{"formula": "NbCu2Al", "sg": "P4/mmm, no. 123", "xc": "DFT-PBEsol", "atomic volume [Å³/atom]": 14}